Computed values

r2SCAN+rVV10 run on orthorhombic TbRhSb (Pnma, orthorhombic) finished: unit cell volume (12 atoms) = 251.9 Å³, volume per atom = 20.99 Å³
DFT (r2SCAN) run on orthorhombic Ir4SiGe (Pmn2_1, orthorhombic) finished: unit cell volume = 167.1 Å³, number of atoms in the cell = 12, volume per atom = 13.92 Å³